Q: What does DFT (r2SCAN) give for hexagonal ordered Ba0.5Ca0.5Ag2 (P6/mmm)?
A: The Re(ε) at 633 nm is -9.8 and the imaginary part of the dielectric function at 633 nm is 12.

Q: What does r2SCAN+rVV10 give for monoclinic AgSb4 (P2_1/c)?
A: The Re(ε) at 633 nm is 11 and the imaginary part of the dielectric function at 633 nm is 21.

Q: What does DFT (r2SCAN) give for TaW7 (Im-3m)?
A: The Re(ε) at 633 nm is -0.28 and the imaginary part of the dielectric function at 633 nm is 25.

Task: estimate the DFT (r2SCAN) result for Sr2GaGe3 (Cm).
Answer: Re(ε) at 633 nm 13 and imaginary part of the dielectric function at 633 nm 11

Q: What does DFT (r2SCAN) give for rhombohedral Ta6Nb (R-3)?
A: The Re(ε) at 633 nm is -4.1 and the imaginary part of the dielectric function at 633 nm is 7.1.

Task: estimate the r2SCAN+rVV10 result for HgTaS2 (R-3m).
Answer: Re(ε) at 633 nm -1.1 and imaginary part of the dielectric function at 633 nm 13

Task: estimate the DFT (r2SCAN) result for hexagonal Hf6NiGa2 (P-62m).
Answer: Re(ε) at 633 nm 5.6 and imaginary part of the dielectric function at 633 nm 21

Q: What does DFT (r2SCAN) give for tetragonal Sc4BBi2 (I4/mmm)?
A: The Re(ε) at 633 nm is 5.5 and the imaginary part of the dielectric function at 633 nm is 13.

Task: estimate the DFT (r2SCAN) result for Y2Cu7Al3 (P2/m).
Answer: Re(ε) at 633 nm -7.8 and imaginary part of the dielectric function at 633 nm 8.5

Q: What does DFT (r2SCAN) give for rhombohedral Sc2ZrCu9 (R-3m)?
A: The Re(ε) at 633 nm is -7.6 and the imaginary part of the dielectric function at 633 nm is 15.

Task: estimate the DFT (r2SCAN) result for cubic PaPdCu4 (F-43m).
Answer: Re(ε) at 633 nm 9.1 and imaginary part of the dielectric function at 633 nm 18

Task: estimate the DFT (r2SCAN) result for Co4AlSe8 (F-43m).
Answer: Re(ε) at 633 nm 7.0 and imaginary part of the dielectric function at 633 nm 14